First-principles data

ScCr2B6 [P6/mmm] by r2SCAN -> energy above the convex hull 52 meV atom⁻¹, E_coh per atom 5.91 eV/atom, DOS at EF 0.20 per eV per atom, band value of the electronic specific heat coefficient 4.23 mJ/(mol K²), volumetric mass density 4.68 g/cm³
ZrCuAu [P-6m2] by r2SCAN -> energy above the convex hull 55 meV atom⁻¹, E_coh per atom 4.73 eV/atom, DOS at EF 0.59 per eV per atom, band value of the electronic specific heat coefficient 4.17 mJ/(mol K²), volumetric mass density 11.51 g/cm³, spin-orbit-corrected formation energy per atom -0.420 eV/atom
milotaite (PdSbSe) by r2SCAN -> energy above the convex hull 0.0 meV atom⁻¹, E_coh per atom 3.50 eV/atom, DOS at EF 0.42 per eV per atom, band value of the electronic specific heat coefficient 2.97 mJ/(mol K²), volumetric mass density 7.82 g/cm³, spin-orbit-corrected formation energy per atom -0.437 eV/atom [expt.: density = 8.09 g/cm³ (milotaite, calculated from X-ray cell)]
LaNiSb [F-43m] by PBEsol -> lowest optical phonon frequency at Γ (imaginary shown as negative) 124.5 1/cm, average linear thermal expansion coefficient at 300 K 12.93 ×10⁻⁶ K⁻¹, overall Grueneisen parameter (T = 300 K) 1.989, heat capacity at constant pressure (300 K) 74.31 J/(mol K), S(298.15 K) 120.00 J/(mol K), refractive index difference ne − no 0.000
Pt9Al2Sn [P4/mmm] by r2SCAN -> energy above the convex hull 7 meV atom⁻¹, E_coh per atom 5.75 eV/atom, DOS at EF 0.54 per eV per atom, band value of the electronic specific heat coefficient 15.2 mJ/(mol K²), volumetric mass density 17.51 g/cm³, spin-orbit-corrected formation energy per atom -0.587 eV/atom
Sc5Sn3Se [P63/mcm] by r2SCAN -> energy above the convex hull 0.0 meV atom⁻¹, E_coh per atom 4.63 eV/atom, DOS at EF 0.63 per eV per atom, band value of the electronic specific heat coefficient 13.32 mJ/(mol K²), volumetric mass density 5.44 g/cm³, spin-orbit-corrected formation energy per atom -1.024 eV/atom
CsCl-type PdIn by PBEsol -> average linear thermal expansion coefficient at 300 K 17.20 ×10⁻⁶ K⁻¹, overall Grueneisen parameter (T = 300 K) 2.992, heat capacity at constant pressure (300 K) 51.42 J/(mol K), S(298.15 K) 88.02 J/(mol K)
ScNi15Al4 [P4/mmm] by r2SCAN -> energy above the convex hull 8 meV atom⁻¹, E_coh per atom 4.82 eV/atom, DOS at EF 0.55 per eV per atom, band value of the electronic specific heat coefficient 26.0 mJ/(mol K²), volumetric mass density 7.63 g/cm³
ordered Ba0.25Sr2.75AlO4F [P422] by r2SCAN -> vibrational entropy S_vib at T = 50 K 17.1 J/(mol K), vibrational entropy S_vib at T = 100 K 62.1 J/(mol K), vibrational entropy S_vib at T = 200 K 150.3 J/(mol K), vibrational entropy S_vib at T = 298 K 218.7 J/(mol K), vibrational entropy S_vib at T = 600 K 358.2 J/(mol K), vibrational entropy S_vib at T = 1000 K 468.9 J/(mol K)
CuAg4 [I4/mmm] by r2SCAN -> energy above the convex hull 52 meV atom⁻¹, E_coh per atom 3.02 eV/atom, DOS at EF 0.26 per eV per atom, band value of the electronic specific heat coefficient 3.10 mJ/(mol K²), volumetric mass density 10.19 g/cm³
Y2NiZnSi2 [Pmm2] by PBEsol+DMFT -> Sommerfeld parameter γ 8.646 mJ/(mol K²)
LiRuGa2 [Fm-3m] by PBEsol+DMFT -> Sommerfeld parameter γ 4.232 mJ/(mol K²)
NbW2Mo3Co7 [R3m] by PBEsol+DMFT -> Sommerfeld parameter γ 54.99 mJ/(mol K²)
ScF3 [P6/mmm] by r2SCAN -> constant-volume heat capacity (Cv, 50 K) 18.0 J/(mol K), constant-volume heat capacity (Cv, 100 K) 42.4 J/(mol K), constant-volume heat capacity (Cv, 200 K) 70.4 J/(mol K), constant-volume heat capacity (Cv, 298 K) 83.2 J/(mol K), constant-volume heat capacity (Cv, 600 K) 94.8 J/(mol K), constant-volume heat capacity (Cv, 1000 K) 98.0 J/(mol K) [expt.: ScF3 (Pm-3m): heat capacity = 84.8 J/(mol K)]
Ti5Ru6As, (001)-cut slab, approximately 13 Å thick, indexed in the ordered unit cell, with Hf on the outermost Ti sites by PBEsol+DMFT -> Sommerfeld parameter γ 19.50 mJ/(mol K²)
Y5ZrBi6 [C2/m] by r2SCAN+rVV10 -> energy above the convex hull 35 meV atom⁻¹, E_coh per atom 4.58 eV/atom, DOS at EF 0.26 per eV per atom, band value of the electronic specific heat coefficient 7.3 mJ/(mol K²), volumetric mass density 8.21 g/cm³, spin-orbit-corrected formation energy per atom -0.980 eV/atom
ScPt2Al [Pmmm] by r2SCAN -> energy above the convex hull 77 meV atom⁻¹, E_coh per atom 5.93 eV/atom, DOS at EF 0.33 per eV per atom, band value of the electronic specific heat coefficient 3.12 mJ/(mol K²), volumetric mass density 12.12 g/cm³, spin-orbit-corrected formation energy per atom -1.160 eV/atom
CrIr5 [P4/mmm] by PBEsol+DMFT -> Sommerfeld parameter γ 14.922 mJ/(mol K²)
Sn2P2Se6 (tin selenohypodiphosphate) [P2_1/c] by r2SCAN+rVV10 -> constant-volume heat capacity (Cv, 50 K) 109 J/(mol K), constant-volume heat capacity (Cv, 100 K) 169 J/(mol K), constant-volume heat capacity (Cv, 200 K) 214 J/(mol K), constant-volume heat capacity (Cv, 298 K) 230 J/(mol K), constant-volume heat capacity (Cv, 600 K) 244 J/(mol K), constant-volume heat capacity (Cv, 1000 K) 247 J/(mol K)
Ba2CuOsO6 [I4/mmm] by r2SCAN -> energy above the convex hull 16 meV atom⁻¹, E_coh per atom 5.26 eV/atom, DOS at EF 0.60 per eV per atom, band value of the electronic specific heat coefficient 14.3 mJ/(mol K²), volumetric mass density 7.78 g/cm³, spin-orbit-corrected formation energy per atom -1.951 eV/atom
ordered Y3SiSe1.5S0.5 [C2/m] by r2SCAN -> energy above the convex hull 18 meV atom⁻¹, E_coh per atom 5.48 eV/atom, DOS at EF 0.29 per eV per atom, band value of the electronic specific heat coefficient 4.08 mJ/(mol K²), volumetric mass density 4.93 g/cm³
ordered PdIn0.5Al0.5 [P4/mmm] by r2SCAN -> energy above the convex hull 14 meV atom⁻¹, E_coh per atom 4.28 eV/atom, DOS at EF 0.31 per eV per atom, band value of the electronic specific heat coefficient 1.44 mJ/(mol K²), volumetric mass density 9.30 g/cm³
Ag2Au [C2/m] by r2SCAN -> energy above the convex hull 19 meV atom⁻¹, E_coh per atom 3.10 eV/atom, DOS at EF 0.26 per eV per atom, band value of the electronic specific heat coefficient 1.83 mJ/(mol K²), volumetric mass density 13.14 g/cm³, spin-orbit-corrected formation energy per atom -0.045 eV/atom
CuMnInSe3 [P-4] by a learned potential, harmonic, at constant volume, without any electrons' part, on a structure that the potential relaxed and DFT didn't -> lattice specific heat Cv at 298 K (harmonic phonons, ML potential) 142.2 J/(mol K)